{"compound": "AlP(110) covered by Cu3Sn(100)", "method": "r2SCAN+rVV10", "remark": "this method failed a lab check: work of separation", "work of separation [J/m²]": 1.44}